First-principles data

We ran DFT-r2SCAN on ScZrZn in P4/nmm and found that its ρλ product along [001] is 29.59 10⁻¹⁶ Ω m². When TiAuB in P-3m1, #164 is calculated with DFT-r2SCAN, the ρλ product along [001] is 25.12 10⁻¹⁶ Ω m².